Simulation summary

At the r2SCAN level, monoclinic Mg2 N3 Ta1 (space group C2/c) (at 300 K) shows a lattice thermal conductivity of 22 W/(m K), an isotopically pure lattice thermal conductivity of 22 W/(m K), a lattice thermal conductivity in 100 nm grains of 9.0 W/(m K), a lattice thermal diffusivity of 8.9 mm²/s, an isochoric heat capacity of 2.43 MJ/(m³ K) and a heat capacity weighted anharmonic linewidth percent of frequency of 1.2.
At the r²SCAN+rVV10 level, MgInGaSe4 (space group I-4) (at 600 K) shows a lattice thermal conductivity (a) of 2.4 W/(m K), a lattice thermal conductivity (b) of 2.4 W/(m K) and a lattice thermal conductivity (c) of 2.7 W/(m K).
At the r²SCAN+U level, orthorhombic Fe1 Ga1 Mg1 O4 (space group Imma) (at 600 K) shows a lattice thermal conductivity (a) of 9.3 W/(m K), a lattice thermal conductivity (b) of 9.2 W/(m K) and a lattice thermal conductivity (c) of 9.6 W/(m K).
At the r2SCAN level, defect chalcopyrite HgAl$_{2}$Se$_{4}$ (at 600 K) shows a lattice thermal conductivity (a) of 0.98 W/(m K), a lattice thermal conductivity (b) of 0.98 W/(m K) and a lattice thermal conductivity (c) of 0.95 W/(m K).